First-principles data

## triclinic Rb2AgAsS4 (P-1), p-type transport
HSE06+SOC results
Seebeck coefficient at 900 K (doping 1e+18 per cm³): 787 μV/K
Seebeck coefficient at 900 K (doping 1e+19 per cm³): 589 μV/K
Seebeck coefficient at 900 K (doping 1e+20 per cm³): 391 μV/K
Seebeck coefficient at 900 K (doping 1e+21 per cm³): 196 μV/K